{"formula": "YTlBr4", "sg": "Cmmm", "xc": "PBEsol", "volume of the unit cell (12 atoms) [Å³]": 451.0}
{"formula": "orthorhombic SrCaZrPtO₆", "sg": "Pmmm", "xc": "PBEsol", "volume of the conventional unit cell [Å³]": 130.3, "number of atoms in the cell": 10}
{"formula": "monoclinic KSbP₂Se₆", "sg": "P2₁", "xc": "r²SCAN+rVV10", "unit cell volume (20 atoms) [Å³]": 549.0}
{"formula": "triclinic K₁₃Fe₄O₁₇", "sg": "P1̄", "xc": "r²SCAN+U", "unit-cell volume [Å³]": 599.4, "number of formula units Z": 1, "volume per atom [Å³]": 17.63}